Calculated properties

UAg2Si2 (I4/mmm, #139) by PBEsol -> cell volume V 176.4 Å³, number of atoms in the cell 10